First-principles data

O3SrTi [P4mm], titanium self-interstitial
functional: r2SCAN with HSE06 band edges
remark: further charges may be stable; By its imaginary polar vibration the perfect crystal would distort at 0 K, and these numbers are for the undistorted form
transition level above valence band (+4/+3): 2.55 eV

melt-quenched amorphous Zr33.33O66.67, substitutional bromine on the oxygen site, mean of the individual site values
functional: r²SCAN
remark: the same calculation in HSE06 failed its lab check; a learned potential made the glass
transition level above valence band (+1/0): 3.65 eV
transition level above valence band (0/-1): 3.66 eV
transition level above valence band (+1/-1): 3.65 eV

FNa5Nd4O16Si4 [I-4], substitutional chlorine on the oxygen site, 8g (0.11, 0.38, 0.03)
functional: DD-RSH-CAM
remark: 4f levels left out
transition level above valence band (+1/-1): 6.78 eV
transition level below conduction band (+1/-1): 1.66 eV

C3H3InO6 [P6_3], oxygen vacancy, direct coordinates 0.15 0.54 0.93, Wyckoff symbol 6c
functional: HSE
transition level above valence band (+2/0): 2.51 eV
transition level below conduction band (+2/0): 4.29 eV

I3RhTe6 [R-3c], hydrogen in an interstitial position
functional: HSE
remark: further charges may be stable
transition level above valence band (+1/-1): 1.07 eV
transition level below conduction band (+1/-1): 0.36 eV

Mo2SSe3 [P3m1], selenium self-interstitial
functional: HSE
transition level above valence band (+1/0): 0.29 eV
transition level below conduction band (+1/0): 0.93 eV

Ca5Ga2As6 [Pbam], S on As's site, site 4h at 0.16 0.1 0.5
functional: HSE
remark: further charges may be stable
transition level above valence band (+1/-1): 0.60 eV
transition level below conduction band (+1/-1): 0.10 eV

Ca6SnO8 [Fm-3m], O vacancy, site 24e at 0.22 0 0
functional: HSE
remark: further charges may be stable
transition level above valence band (+2/+1): 2.59 eV
transition level below conduction band (+2/+1): 2.32 eV
transition level above valence band (+1/0): 2.96 eV
transition level below conduction band (+1/0): 1.95 eV

AlInSb2 [I-42d], substitutional silicon on the aluminum site
functional: r2SCAN+rVV10 with HSE06 band edges
remark: further charges may be stable
transition level above valence band (+1/-1): 1.31 eV
transition level below conduction band (+1/-1): 0.02 eV

O6Sb2Zn [P4_2/mnm], substitutional tungsten on the antimony site
functional: DD-RSH-CAM
remark: further charges may be stable
transition level above valence band (+1/0): 3.45 eV

α-Al2O3, substitutional magnesium on the aluminum site neighboring substitutional calcium on the aluminum site
functional: r²SCAN
remark: the host may rearrange around Ca_Al–Mg_Al(+1)
transition level above valence band (+1/0): 0.04 eV

CN4Si2 [Aea2], substitutional tin on the carbon site
functional: DD-RSH-CAM
transition level above valence band (+3/+2): 0.81 eV
transition level below conduction band (+3/+2): 6.65 eV
transition level above valence band (+2/+1): 1.50 eV
transition level below conduction band (+2/+1): 5.96 eV
transition level above valence band (+1/0): 1.81 eV
transition level below conduction band (+1/0): 5.65 eV